Simulation summary

At the DFT-PBE level, ScGaBiAlO6 (R3) shows a conventional cell volume (hexagonal axes) of 337.6 Å³ and a number of atoms in the cell of 30.
According to PET-OMAD-S (machine-learned potential), W6HgSiSe6 (P-6) has a volume of the conventional unit cell of 269.5 Å³ and a number of atoms in the cell of 14.
At the DFT-r2SCAN level, Hf3Si3N8 (Imm2) shows a unit-cell volume (28 atoms) of 311.1 Å³.
According to DFT-PBEsol, GaAlAsSb (Pmm2) has a volume of the conventional unit cell of 103.4 Å³ and a number of atoms in the cell of 4.
According to r2SCAN+rVV10, RhCu3 (I4/mmm) has a cell volume of 96.70 Å³ and a number of formula units Z of 2.
At the PBE+U level, Pb2CoV2O8 (P2_1/m) shows a volume of the conventional unit cell of 405.1 Å³ and a number of atoms in the cell of 26.
According to DFT-PBEsol, BaCrNiAs2 (I-4m2) has a conventional cell volume (10 atoms) of 198.7 Å³.
According to rigid-ion Morse (force field), GeSiO4 (C2) has a cell volume V of 423.3 Å³, a number of formula units Z of 4 and a volume per atom of 17.64 Å³.
At the DFT-PBEsol level, HfTiMoPd (F-43m) shows a cell volume (16 atoms) of 260.2 Å³.
At the DFT-r2SCAN level, elpasolite-type (NH4)2NaAlF6 shows a volume of the unit cell of 585.4 Å³ and a number of formula units Z of 4.
At the SevenNet-0 (machine-learned potential) level, MgCdZn3S5 (R3m) shows a conventional cell volume (hexagonal axes) of 657.9 Å³, a number of formula units Z of 3 and a volume per atom of 21.93 Å³.
At the DFT (LDA) level, TaWS2Se2 (P3m1) shows a cell volume of 228.2 Å³ and a number of formula units Z of 2.
According to rigid-ion Morse (force field), BaSnO3 (R-3m) has a volume of the unit cell (hexagonal axes, Z = 9) of 700.0 Å³.
According to DFT-r2SCAN, Mg2PAs3 (Cmc21) has a unit cell volume of 584.6 Å³, a number of formula units Z of 4 and a volume per atom of 24.36 Å³.
According to MACE-MPA-0 (machine-learned potential), La2Cu2O5 (Pbam) has a conventional cell volume of 227.2 Å³ and a number of formula units Z of 2.
According to DFT-r2SCAN, La3RhIr2Sn3 (P-62m) has a volume of the unit cell of 207.4 Å³ and a number of atoms in the cell of 9.
At the DFT-PBEsol level, FeNi3Ge4 (Pm) shows a unit cell volume (8 atoms) of 104.2 Å³.
According to DFT-PBEsol, Zr9O (C2/m) has a volume of the conventional unit cell (Z = 2) of 410.4 Å³.
At the r2SCANh level, HgZn8Fe3(PO4)8 (P-1) shows a unit cell volume of 639.1 Å³, a number of atoms in the cell of 52 and a volume per atom of 12.29 Å³.
According to PBEsol0, In2Ga2S2TeSe (Pm) has a conventional cell volume of 198.9 Å³, a number of formula units Z of 1 and a volume per atom of 24.87 Å³.
At the DFT-PBEsol level, Pd3NiCu2 (P4/mmm) shows a volume of the unit cell (Z = 1) of 77.29 Å³.
At the DFT-r2SCAN level, Au2HgPbTe4 (I-42m) shows a cell volume of 548.0 Å³ and a number of atoms in the cell of 16.
According to DFT-r2SCAN, AuSbS2 (C2/c) has a unit cell volume of 876.8 Å³ and a number of formula units Z of 8.
According to r2SCAN+U, CuNiPdO4 (Imma) has a volume of the conventional unit cell of 300.7 Å³, a number of formula units Z of 4 and a volume per atom of 10.74 Å³.
At the HSEsol level, ScInS3 (Cmc2_1) shows a volume of the conventional unit cell of 466.8 Å³ and a number of atoms in the cell of 20.
According to DFT-PBEsol, La3Ru2Zn2P (I4/mmm) has a unit-cell volume (Z = 2) of 348.5 Å³.
According to DFT-r2SCAN, Au4Co3IrTe8 (R-3m) has a cell volume (hexagonal axes) of 1212 Å³, a number of atoms in the cell of 48 and a volume per atom of 25.25 Å³.
At the rev-vdW-DF2 level, SnSiTe (P4/nmm) shows a cell volume V (Z = 2) of 159.1 Å³.
At the DFT-r2SCAN level, Pd3CuAg2 (Cmmm) shows a cell volume of 362.9 Å³ and a number of formula units Z of 4.
According to vdW-DF3-opt1, V4Cr (R-3m) has a volume of the unit cell (hexagonal axes, Z = 3) of 188.5 Å³.
At the DFT-HSE06 level, Hg2Zn3SeTe4 (R3m) shows a volume of the conventional unit cell (hexagonal axes, 30 atoms) of 908.2 Å³.
At the DFT-PBEsol level, BaTiAs2O8 (P-3) shows a unit-cell volume (Z = 1) of 172.4 Å³.